First-principles data

| Formula | Space group | Theory | Result |
|---|---|---|---|
| InHf2C MAX phase | - | RPBE | cell volume V 145.8 Å³; number of atoms in the cell 8 |
| rhombohedral CoThH6 | R-3m, no. 166 | DFT (r2SCAN) | cell volume V (hexagonal axes, Z = 3) 187.7 Å³ |
| rhombohedral Sn5S3SeTe | R3m, no. 160 | SevenNet-l3i5 (machine-learned potential) | cell volume V (hexagonal axes) 820.6 Å³; number of formula units Z 3 |
| orthorhombic Al2MgSiP4 | Pmc21, no. 26 | r2SCAN+rVV10 | cell volume V (Z = 4) 659.2 Å³ |